Na2CoGaO4 in Pc was studied in HSE06, where its calculated minimum vertical gap between the valence and conduction bands equals 3.15 eV, its density ρ equals 3.72 g/cm^3 and its formation energy with respect to competing phases equals 34 meV per atom.